DFT results

Mg11Cu4In9 (Cmmm) was studied in r2SCAN, where its energy above hull (E_hull) equals 25 meV/atom, its atomization energy per atom equals 2.44 eV atom⁻¹, its DOS at the Fermi level equals 0.34 per eV per atom, its bare linear specific-heat coefficient γb equals 19.0 mJ/(mol K²) and its calculated density equals 5.28 g/cc.
Within r²SCAN+U, CuMgCoF6 (C2/c) is found to have an isochoric molar heat capacity at 50 K of 26.1 J/(mol K), an isochoric molar heat capacity at 100 K of 81.9 J/(mol K), an isochoric molar heat capacity at 200 K of 157.5 J/(mol K), an isochoric molar heat capacity at 298 K of 188.1 J/(mol K), an isochoric molar heat capacity at 600 K of 214.2 J/(mol K) and an isochoric molar heat capacity at 1000 K of 220.5 J/(mol K).
Within r2SCAN, AuCu2 (Immm) is found to have a lowest zone-center optical phonon frequency (negative if imaginary) of 108.7 cm^-1, a directionally averaged linear coefficient of thermal expansion (CTE) at 300 K of 15.31 ×10⁻⁶ K⁻¹, a Grüneisen parameter at 300 K of 2.459, a Cp(300 K) of 75.00 J/(mol K) and an entropy at 298.15 K of 115.17 J/(mol K).
La2RuZn6 (C2/m) was studied in r2SCAN, where its energy above hull (E_hull) equals 84 meV/atom, its atomization energy per atom equals 2.84 eV atom⁻¹, its DOS at the Fermi level equals 0.37 per eV per atom, its bare linear specific-heat coefficient γb equals 7.74 mJ/(mol K²) and its calculated density equals 7.34 g/cc.